Calculated properties

Calculations on a pair made of P at a substitutional site and N at a substitutional site in diamond-cubic germanium (space group Fd-3m) with HSE06 (remark: shallow levels aren't counted) yield a most favorable charge state for all EF from VBM to CBM of 0 e. Calculations on In on Sn's site next to a vacancy of O in rutile SnO2 (space group P42/mnm) with HSE06 (remark: shallow levels aren't counted) yield a most favorable charge state for all EF from VBM to CBM of 1 e.